Computed values

| crystal | space group | functional | real part of the dielectric constant at a wavelength of 633 nm | ε″(633 nm) |
|---|---|---|---|---|
| Ti<sub>2</sub>Pd<sub>3</sub>Au<sub>2</sub> | C2/m | r²SCAN | 6.8 | 24 |
| Zr<sub>4</sub>SnN<sub>2</sub>S | P-6m2 | r²SCAN | -1.3 | 18 |
| La2Zn3Ga | Fmmm | r²SCAN | -2.9 | 16 |
| ScNiSn<sub>3</sub> | Cmmm | r²SCAN | -0.19 | 26 |
| ScMgAuSn | Pmmm | r²SCAN | 0.69 | 21 |
| Ca<sub>3</sub>PdCu<sub>8</sub> | R3m | r²SCAN | -6.5 | 10 |
| TiIrPd | Cmcm | r²SCAN | 13 | 33 |
| TiRh<sub>4</sub>Zn<sub>2</sub>Ge | P4/mmm | r²SCAN | 15 | 21 |
| Sc3PbC | Pm-3m | r²SCAN | 9.3 | 19 |
| Nb<sub>2</sub>VB<sub>2</sub> | P4/mbm | r²SCAN | 3.8 | 26 |
| Y<sub>6</sub>RuTe<sub>2</sub> | P-62m | r2SCAN+rVV10 | 1.1 | 13 |
| LaPdCuGa | R3m | r²SCAN | -5.7 | 11 |